Computed values

We ran r²SCAN on CaY4Si3O13 [P63] and found that its VB1–VB2 splitting is 0.43 eV. We ran r²SCAN on InTaF6 [P1] and found that its VB1–VB2 splitting is 2.90 eV. We ran r²SCAN+rVV10 on C16H38Br2N2O2 [P-1] and found that its VB1–VB2 splitting is 0.01 eV. We ran r²SCAN+rVV10 on RbY$_{5}$Se$_{8}$ [C2/m, monoclinic] and found that its VB1–VB2 splitting is 0.00 eV. When Tl$_{3}$HoSc$_{2}$Te$_{6}$ [C2/m, monoclinic] is calculated with r²SCAN+rVV10, the VB1–VB2 splitting is 0.92 eV. When NdS2 [P21/c] is calculated with r²SCAN, the VB1–VB2 splitting is 0.00 eV. When RbBeScS3 [Cmcm] is calculated with r²SCAN, the VB1–VB2 splitting is 0.12 eV. When C$_{14}$H$_{12}$Br$_{2}$O$_{2}$ [P$\bar{1}$, triclinic] is calculated with r²SCAN+rVV10, the VB1–VB2 splitting is 0.03 eV. When CuZn$_{2}$GaTe$_{4}$ [I$\bar{4}$2m, tetragonal] is calculated with r²SCAN+rVV10, the VB1–VB2 splitting is 0.00 eV. We ran r²SCAN on Rb$_{2}$CN$_{2}$ (rubidium cyanamide) [C2/m, monoclinic] and found that its VB1–VB2 splitting is 0.03 eV. When α-cesium hydrogen fluoride [I4/mcm, tetragonal] is calculated with r²SCAN, the VB1–VB2 splitting is 0.02 eV. We ran r²SCAN+rVV10 on In$_{3}$SbTe$_{6}$ [P2$_{1}$/m, monoclinic] and found that its VB1–VB2 splitting is 0.32 eV. We ran r²SCAN on Li$_{4}$Ba$_{3}$As$_{4}$ [Immm, orthorhombic] and found that its VB1–VB2 splitting is 0.10 eV. We ran r²SCAN+rVV10 on KNa5Bi2 [P3m1] and found that its VB1–VB2 splitting is 0.00 eV. When Ba2LaAsO6 [Fm-3m] is calculated with r²SCAN, the VB1–VB2 splitting is 0.00 eV. When Rb2(N3)Br [P4/mbm] is calculated with r²SCAN+rVV10, the VB1–VB2 splitting is 0.34 eV.